Ru5VZr6 in Immm, #71 / r2SCAN / field gradient Vzz (V) 0.37 ×10²¹ V/m² / field gradient's asymmetry (V) 0.95 / quadrupole coupling size (V) 0.461 MHz / highest NQR line (V) 0.089 MHz
CMgN2 in P6_3/mmc, #194, magnesium-site lithium / r²SCAN with HSE06 band edges (remark: further charges may be stable) / transition level above valence band (0/-1) 1.01 eV / transition level below conduction band (0/-1) 3.96 eV
Ba4O10Ti3 in I4/mmm, #139 / HSE06 / electronic permittivity 4.91 / refractive index 2.21 / birefringence 0.033 / reflectance below the gap 0.143 / electronic polarisability 31.7 Å³ per formula unit
GaPd7Te2 in I4/mmm, #139 / r2SCAN / reflectance (450 nm) 53 % / reflectance (550 nm) 60 % / reflectance (633 nm) 67 % / reflectance (650 nm) 68 %
FePtV in Cmcm, #63 / r2SCAN / states at the Fermi level 0.61 per eV per atom
Co5Ru3Si8 in R3, #146, cobalt-site gallium (next to 7 Si), substituted fraction x = 1/10 / r2SCAN (remark: doubtful: it includes the strain energy of another functional's geometry) / substitution energy 2.35 eV
AtCrS in Pmmn, #59 / r²SCAN+rVV10 shifted to the HSE06 gap / theoretical onset above band gap 0.20 eV / direct absorption at 589 nm 14 per μm / efficiency of an ideal solar cell 0.5 μm thick by direct absorption 25.8 %
HgNaSbSe4 in I-4, #82 / HSE12s / elastic constant C33 19.69 GPa / elastic constant C44 6.04 GPa / Poisson's ratio (Hill average) 0.362 / longitudinal speed of sound in a polycrystal 2.152 km/s / transverse speed of sound in a polycrystal 1.001 km/s / elastic Debye temperature 103.9 K